{"formula": "B2 YAg", "xc": "DFT-PBEsol", "average linear thermal expansion coefficient at room temperature [10⁻⁶/K]": 13.27, "average Grüneisen parameter at room temperature": 1.670, "heat capacity at room temperature under constant pressure [J/(mol K)]": 50.90, "entropy at 298.15 K [J/(mol K)]": 93.96}
{"formula": "Al8 Pd3 Pt1", "sg": "Pm-3m", "xc": "PET-OMAD-S (machine-learned potential)", "average linear thermal expansion coefficient at room temperature [10⁻⁶/K]": 7.007, "average Grüneisen parameter at room temperature": 1.181, "heat capacity at room temperature under constant pressure [J/(mol K)]": 274.6, "entropy at 298.15 K [J/(mol K)]": 336.7}
{"formula": "cadmium germanium phosphide chalcopyrite (CdGeP2)", "xc": "DFT-PBEsol", "average linear thermal expansion coefficient at room temperature [10⁻⁶/K]": 4.958, "average Grüneisen parameter at room temperature": 0.654, "heat capacity at room temperature under constant pressure [J/(mol K)]": 89.40, "entropy at 298.15 K [J/(mol K)]": 121.76, "expt.": "linear thermal expansion coefficient 3.2 10⁻⁶/K (300 K), standard entropy 135.6 J/(mol K)"}
{"formula": "thortveitite-type indium disilicate (In2Si2O7)", "xc": "DFT (r2SCAN)", "average linear thermal expansion coefficient at room temperature [10⁻⁶/K]": 2.265, "average Grüneisen parameter at room temperature": 0.491, "heat capacity at room temperature under constant pressure [J/(mol K)]": 186.0, "entropy at 298.15 K [J/(mol K)]": 181.8}